Computed values

At the DFT-r2SCAN level, Pd2P2O7 (C2/c) shows a total magnetic moment per formula unit of 0.00 μB.
At the DFT-r2SCAN level, Au2Li3K7 (Amm2) shows a total magnetic moment per formula unit of 0.00 μB.
At the r2SCAN+rVV10 level, Bi2PO4Cl3 (P2_1/m) shows a total magnetic moment per formula unit of 0.00 μB.
At the DFT-r2SCAN level, AgBa2TeO6 (I4/m) shows a total magnetic moment per formula unit of 0.00 μB.
At the r2SCAN+U+rVV10 level, Mn3OCl5 (P-1) shows a total magnetic moment per formula unit of 0.00 μB.
At the r2SCAN+U level, MnPbLiO4 (Imma) shows a total magnetic moment per formula unit of 0.00 μB.
According to DFT-r2SCAN, RbCd4Bi3 (P4/mmm) has a total magnetic moment per formula unit of 0.00 μB.
At the DFT-r2SCAN level, ZnCN2 (Cmc21) shows a total magnetic moment per formula unit of 0.00 μB.